Formula; Space group; Functional; Average distance between Bi and its 3 nearest neighbours [Å]; Average distance between Sb and its 3 nearest neighbours [Å]
Bi3SbIn4O12; Pm; r2SCAN; 2.225; 2.052